DFT results

With hybrid DFT (HSE06), we obtain for KAg2PO4 (I-42m) a formation energy of -1.55 eV per atom.